DFT results

crystal & symmetry & functional & result \\
\hline
cubic ErTaRu2 & Fm-3m & r²SCAN & unit cell volume 270.7 Å³; number of atoms in the cell 16; volume per atom 16.92 Å³ \\
BiVC2 & P63mc & PBE+D3(BJ) & unit cell volume (8 atoms) 132.2 Å³; volume per atom 16.53 Å³ \\
tetragonal TiSn2O6 & P4_2/mnm & r²SCAN & unit cell volume (18 atoms) 207.5 Å³ \\
Ba-I & - & PET-OMAD-S (machine-learned potential) & unit cell volume 116.3 Å³; number of atoms in the cell 2 \\
orthorhombic Hg2SnI2 & Cmmm & r²SCAN+rVV10 & unit cell volume 360.1 Å³; number of atoms in the cell 10 \\
D022 VNi3 & - & optPBE-vdW & unit cell volume (Z = 2) 90.44 Å³ \\
tetragonal HfZrSn & P4/nmm & PET-MAD-S 1.6 (machine-learned potential) & unit cell volume (Z = 2) 136.6 Å³ \\
rhombohedral Na4ZnAsP & R3m & r²SCAN & unit cell volume (hexagonal axes) 541.2 Å³; number of atoms in the cell 21; volume per atom 25.77 Å³ \\